According to SevenNet-0 (machine-learned potential), AgAuCu<sub>2</sub>La<sub>4</sub>Se<sub>8</sub> [#3] has a cell volume V of 404.4 Å³ and a number of formula units Z of 1. At the r2SCAN+rVV10 level, RbTlI2O6 [Pm] shows a volume of the conventional unit cell (10 atoms) of 178.6 Å³. According to r²SCAN, CaPd5C3 [P4/mmm] has a unit cell volume (Z = 1) of 133.7 Å³. According to PBEsol, CdS<sub>2</sub>Zn [#38] has a conventional cell volume of 154.5 Å³ and a number of formula units Z of 2.